Computed values

Q: What does r²SCAN give for rhombohedral TlYSe2 [R-3m]?
A: The volume of the conventional unit cell (hexagonal axes, Z = 3) is 349.8 Å³.